Computed values

Crystal  Space group  System  Theory  Plasma frequency (r2SCAN, with any SOC correction) [eV]
Ta-Nb-Tc compound Ta3NbTc4  Im-3m  spin-orbit: if heavy  the bands' velocities (r2SCAN, with PBEsol's spin-orbit correction)  5.32
Rh-Ir-Sn compound RhIr2Sn3  Amm2  spin-orbit: if heavy  the bands' velocities (r2SCAN, with PBEsol's spin-orbit correction)  5.34